DFT results

Within PBEsol, CeScNi2Bi2 (P-4m2) (remark: another spin order may be lower) is found to have a total magnetic moment of 0.84 μB/formula unit. Within r2SCAN, CsLaHg2Cd2 (P-6m2) is found to have a total magnetic moment of 0.00 μB/formula unit. Within BEEF-vdW, VFeNi2 (P4/mmm) (remark: doubtful) is found to have a total magnetic moment of 0.86 μB/formula unit. V2MoSe4Te2 (P-6m2) was studied in vdW-DF-cx (remark: another spin order may be lower), where its total magnetic moment equals 1.83 μB/formula unit. Within r2SCAN, Ga-1212 Sr2EuCu2GaO7 is found to have a total magnetic moment of 6.00 μB/formula unit. Within r2SCAN, Ir4Si3 (I4/mmm) (remark: the magnetic order is undecided) is found to have a total magnetic moment of 0.00 μB/formula unit. CaMn3O6 (R3) was studied in LDA (remark: other calculations of this phase find no net moment), where its total magnetic moment equals 1.0 μB/formula unit. Within r2SCAN, Ag7ZnF12 (R-3) is found to have a total magnetic moment of 3.0 μB/formula unit.